Calculations on Cu2FeO4 (Imma) with r²SCAN+U yield a proportion of the positive part of the thermal expansion coefficient α at 300 K cancelled by phonons with Grüneisen parameter γ < 0, from r2SCAN with a Hubbard U correction of 0.00 %, a mean linear CTE at 300 K (r2SCAN+U, full QHA) of 9.4 ppm/K and a Young's modulus times the square of the r2SCAN+U mean linear thermal expansion coefficient at 300 K of 14.5 J/(m³ K²).